Computed values

DFT (PBEsol) predicts that BiBrCl5Li3 (space group P1, No. 1) has a formation energy of -1.48 eV/atom. r2SCAN meta-GGA gives Li3VSe4 (space group P-43m) a formation energy of -1.11 eV/atom. r2SCAN meta-GGA predicts that cubic Laves phase Be2Ta has a formation energy of -0.22 eV/atom. DFT (PBE) predicts that FeLi3O6 (space group P-4c2, No. 116) has a formation energy of -1.27 eV/atom. PET-OMat-S (machine-learned potential) gives CHfN2Ti2 (space group P-3m1, No. 164) a formation energy of -1.52 eV/atom. r2SCAN meta-GGA predicts that LaSbS (space group P4/nmm) has a formation energy of -1.83 eV/atom. r2SCAN+rVV10 gives RbAgAu2Te2 (space group Cmme) a formation energy of -0.38 eV/atom. DFT-LDA gives NaCl-type strontium oxide a formation energy of -3.11 eV/atom. Measurements on it find a formation enthalpy of -592 kJ/mol (NaCl type, 298 K). r2SCAN+rVV10 gives LiScCrF6 (space group P2/c) a formation energy of -3.50 eV/atom. r2SCAN meta-GGA predicts that Mn7Pd6Ge5 (space group P-62m) has a formation energy of -0.37 eV/atom. DFT (PBE) gives C2Hf2NZr (space group P3m1, No. 156) a formation energy of -1.30 eV/atom. r2SCAN meta-GGA gives beta-K2SO4-type cesium selenate (space group Pnma, No. 62) a formation energy of -1.56 eV/atom. As measured, it has a formation enthalpy of -1140.4 kJ/mol (298 K, solution calorimetry).